Ga1 Ge3 La2 Pd4 (#115)
functional: r²SCAN
worst-axis resistivity scaling figure of merit ρ_0 × λ: 30.0 ×10⁻¹⁶ Ω m²

Al2 Mg1 Y1 (#123)
functional: r²SCAN
worst-axis resistivity scaling figure of merit ρ_0 × λ: 17.9 ×10⁻¹⁶ Ω m²

Sb3 Sn8 (#166)
functional: r2SCAN+rVV10
worst-axis resistivity scaling figure of merit ρ_0 × λ: 11.0 ×10⁻¹⁶ Ω m²

Fe6 Ga6 Y1 (#71)
functional: r²SCAN
worst-axis resistivity scaling figure of merit ρ_0 × λ: 27.0 ×10⁻¹⁶ Ω m²
current spin polarisation P: 65 %